DFT results

According to DFT (r2SCAN), a (110) slab of Lu-Zn compound LuZn2 (Imma) (film thickness 7.3 Å) has a mean nearest-neighbour distance of 2.632 Å, a vertical distance between the film's topmost and bottommost nuclei of 6.479 Å and a smallest interatomic separation of 2.501 Å.